1. BaPd2P4 (I4/mmm), (110) surface, ending in half a plane of Ba over 2 P: DFT-r2SCAN surface energy 0.63 J/m²
2. Cu2SiTe3 (Cmc21), temperature: 300: derived from AMSET without the carriers' screening of phonons (r²SCAN's bands fitted to HSE06's, with spin-orbit coupling), and from the phonons' Boltzmann equation (r²SCAN+rVV10) peak figure of merit with holes at 600 K for the lattice scaled from 300 K 0.5
3. NbO(PO4) (Cc): DFT-r2SCAN formation energy -2.68 eV per atom
4. ScOBr/GaSe heterobilayer: r²SCAN+rVV10 binding energy 10.1 meV/Å², spacing 3.66 Å, interface dipole -0.0129 eV
5. PbScAgO4 (I-4): DFT-PBEsol (remark: doubtful: it relaxed to a cell whose proportions differ from the given one's by over 8%) formation energy -1.40 eV per atom
6. Rh3NiLa2Sb4 (P-4m2): DFT-r2SCAN absorption of a small sphere in water (400 to 700 nm) 19 μm²/μm³, absorption of a small sphere in water (700 to 1350 nm) 8.8 μm²/μm³
7. MgCuBaTe3 (Cmcm): r²SCAN+rVV10 states at the Fermi level 0.50 per eV per atom
8. BaSiP2 (C2/c), temperature: 600, bands: hse06, carriers: holes, doping: 19: phonons at Γ and the response to a field (r²SCAN+rVV10) static permittivity, as AMSET was given it 21.7, polar phonon's effective energy 17 meV